Task: estimate the r²SCAN+rVV10 shifted to the HSE06 gap result for C6H6F4N2O3 in P21.
Answer: refractive index at long wavelengths 1.61, electronic permittivity 2.59, refractive index at 589 nm 1.64, birefringence at long wavelengths 0.269, birefringence at 589 nm 0.293 and Abbe number 27